## Na2InSbCl6 (space group R3)
r2SCAN+rVV10 results
zz component of the In electric-field-gradient tensor in its principal axis system: 0.23 ×10²¹ V/m²
quadrupole asymmetry parameter for indium: 0.00
absolute value of eQV_zz/h at the indium nucleus: 4.25 MHz
highest In NQR frequency: 0.709 MHz
zz component of the Sb electric-field-gradient tensor in its principal axis system: -3.89 ×10²¹ V/m²
quadrupole asymmetry parameter for antimony: 0.00

## BaCaAu4In2 (space group R-3m)
r2SCAN meta-GGA results
reflectance at a wavelength of 450 nm: 43 %
reflectance at a wavelength of 550 nm: 66 %
reflectance at a wavelength of 633 nm: 69 %
reflectance at a wavelength of 650 nm: 70 %